With the learned potential PET-MAD, at its own relaxed structure and not DFT's, we obtain for InNb3O6 (P-1) an equilibrium volume predicted by a machine-learned interatomic potential of 12.96 Å³/atom, an E<sub>f</sub> (MLIP energies, MLIP-relaxed geometries) of -2.379 eV per atom and a ΔE<sub>MLIP</sub> vs. competing phases (all phases MLIP-relaxed) of 129 meV/atom.
With r2SCAN+rVV10, we obtain for K<sub>2</sub>ZrI<sub>2</sub>Br<sub>4</sub> (C2/m) a hole effective mass at 19° from the a* axis of 1.3 mₑ, a m*<sub>h</sub>,b of 2.0 mₑ and an effective mass of holes at 19° to the c-axis of 3.0 mₑ.
Calculations on P on Se's site in Sr2Si2Se5 (P21/c) (site 4e at 0.09 0.08 0.94, in the growth that favours it most) with r2SCAN+rVV10 with HSE06 band edges yield an energy of defect formation with the Fermi level at the gap centre of 0.53 eV.
With r2SCAN+U, we obtain for CsFeCl<sub>3</sub>·2H<sub>2</sub>O (Pcca) a d<sub>NN</sub>(O–H) of 0.98 Å, a d<sub>NN</sub>(Fe–O) of 2.14 Å, a d<sub>NN</sub>(H–Cl) of 2.18 Å, a d<sub>NN</sub>(Fe–Cl) of 2.49 Å and a d<sub>NN</sub>(Cs–Cl) of 3.49 Å.
Calculations on BaIr2P2 (I4/mmm) with DFT-r2SCAN yield an interband part of Im ε(ω) at a photon energy of 3 eV of 9.3 and an interband part of Im ε(ω) at a photon energy of 5 eV of 5.7.
With r2SCAN+rVV10, we obtain for the orthorhombic MgGeN<sub>2</sub>(010)/cubic AlP(110) interface a work per unit area to separate the interface into two free surfaces of 1.67 J/m2, a shortest distance across the interface of 1.75 Å and an interface dipole potential step ΔV of -0.72 eV.
With DFT-r2SCAN, we obtain for La<sub>2</sub>CrAl<sub>3</sub> (R-3m) a net magnetization of 0.00 μ_B/atom.
Calculations on Rb2U3ZrO12 (R-3m) with DFT-r2SCAN yield an E above hull of 44 meV/atom, a cohesive energy (E<sub>coh</sub>) of 6.38 eV per atom, a mass density of 5.79 g/cm³ and an E<sub>form</sub> (SOC) of -3.216 eV per atom.
With r2SCAN+rVV10 with HSE06 band edges, we obtain for nitrogen incorporated on the selenium sublattice (N<sub>Se</sub>) in ordered Sb<sub>2</sub>Se<sub>1.5</sub>S<sub>1.5</sub> (Pmc2<sub>1</sub>) (crystallographic site 2a located at 0, 0.05, 0.69) (remark: further charges may be stable) a (3+/1−) level relative to the valence band maximum of 0.23 eV and a (3+/1−) level's depth below the conduction band minimum of 1.26 eV.
With r2SCAN+rVV10 shifted to the HSE06 gap, we obtain for Cs<sub>2</sub>Tl<sub>3</sub>InBr<sub>6</sub> (C2/m) a long-wavelength limit of the optical refractive index n<sub>∞</sub> of 2.00, an electronic dielectric constant of 4.00, a refractive index at a wavelength of 589 nm of 2.09, a static electronic birefringence of 0.010, an optical birefringence at 589 nm of 0.012 and an Abbe value of 13.
With r2SCAN+rVV10, we obtain for LiGaHfBr<sub>6</sub> (P-31c) an E above hull of 42 meV/atom, a cohesive energy (E<sub>coh</sub>) of 3.62 eV per atom, a mass density of 4.60 g/cm³ and an E<sub>form</sub> (SOC) of -1.368 eV per atom.
With DFT-r2SCAN, we obtain for Tm<sub>4</sub>Zn<sub>5</sub>Ge<sub>6</sub> (Cmc2<sub>1</sub>) a reflectance at 450 nm of 54 %, a reflectance at 550 nm of 54 %, a reflectance at 633 nm of 51 % and a reflectance at 650 nm of 51 %.
With DFT-HSE06, we obtain for interstitial N in amorphous Hf2Si2O5N2 (mean over sites) (remark: this method failed its lab check in oxides; a learned potential made the glass) a (1+/0) level relative to the valence band maximum of 1.92 eV, a (1+/0) level's depth below the conduction band minimum of 2.47 eV, a (0/1−) level relative to the valence band maximum of 2.19 eV, a (0/1−) level's depth below the conduction band minimum of 2.20 eV, a (2−/3−) level relative to the valence band maximum of 1.87 eV and a (2−/3−) level's depth below the conduction band minimum of 2.51 eV.
Calculations on Ga2Al4N3P3 (P3m1) with PET-MAD-S 1.6 (machine-learned potential) (remark: without LO-TO splitting) yield a maximum zone-center phonon frequency (no LO-TO splitting) of 785 cm-1.
Calculations on ordered Hg<sub>0.25</sub>Zn<sub>0.75</sub>S (Pmn2<sub>1</sub>) with DFT-r2SCAN yield a maximum e<sub>33</sub> over all directions of 0.29 C m⁻², a longitudinal d<sub>max</sub> of 3.7 pC/N, a largest shear component of the piezoelectric strain tensor of 7.2 pC/N, a hydrostatic d coefficient magnitude of 1.0 pC/N, a maximum longitudinal piezoelectric voltage coefficient of 37.7 mV m/N and a largest electromechanical coupling k_t² of 0.6 %.
With r2SCAN+rVV10, we obtain for K₂Bi₂US₆ (C2/m) a volume of 28.9 Å³/atom.
Calculations on Y2MgZn (P4/mmm) with DFT-r2SCAN yield a net magnetization of 0.11 μ_B/atom.
Calculations on YAuInAl<sub>4</sub> (P4/mmm) with SevenNet-l3i5 (machine-learned potential) yield a frequency of the lowest Γ-point optical mode (negative values denote imaginary frequencies) of 29.03 cm-1.
Calculations on AgFe2GaTe4 (I-42m) with r2SCAN+rVV10 yield a mass density of 5.77 g/cm³, a ΔE vs. competing phases of 83 meV/atom and a cohesive energy (E<sub>coh</sub>) of 3.38 eV per atom.
With r2SCAN+rVV10, we obtain for CoNSe (C2/m) a relative change in magnetic moment per unit volumetric strain, (dM/M)/(dV/V) of 0.39 and a K of 11.0 GPa.
With r2SCAN+SOC, we obtain for C<sub>10</sub>H<sub>5</sub>IO<sub>3</sub> (P-1) a hole-band spin splitting of 0.00 meV, a spin-splitting parameter α of the valence band of 0.00 eV Å, a magnitude of the conduction-band spin splitting of 0.00 meV and a conduction-band spin-splitting constant α of 0.00 eV Å.
Calculations on the BaPtF<sub>6</sub>(10-10) surface (R-3m) (F termination above 2 F and BaPt, from the bulk band edges) with DFT-r2SCAN yield an E<sub>vac</sub> − E<sub>VBM</sub> of 8.13 eV.
With r2SCAN shifted to the HSE06 gap, we obtain for Na<sub>2</sub>BaCuF<sub>8</sub> (P-1) a direct absorption onset at α = 1 μm⁻¹ of 3.57 eV, a calculated excess of the optical onset over the energy gap of 0.01 eV, a direct absorption onset at α = 10 μm⁻¹ of 4.57 eV, a 589 nm absorption coefficient due to k-conserving transitions of 0.00 per μm and a theoretical maximum power conversion efficiency of a 0.5 μm thick solar cell from direct absorption of 0.5 %.
Calculations on Pd<sub>7</sub>Se<sub>4</sub> (P2<sub>1</sub>2<sub>1</sub>2) with DFT-r2SCAN yield a max. phonon frequency of 260 cm-1, an average phonon wavenumber of 140 cm-1, a Debye temperature from the mean lattice vibrational frequency of 270 K, a maximum phonon gap of 0 cm-1, a vibrational zero-point energy of 26.1 meV/atom and a gravimetric heat capacity at constant volume (298 K) of 0.247 J/(g K).